Crystal & System & Theory & Strain energy Es [meV atom⁻¹] & Mean in-plane stress (negative in compression) [GPa] \\
\hline
diamond (C) & +2% biaxial strain in the (001) plane & PBE & 15.63 & 21.30 \\
B4 ZnO & -0.8% biaxial strain in the (0001) plane & PET-MAD-S 1.6 (machine-learned potential) & 1.061 & -1.812 \\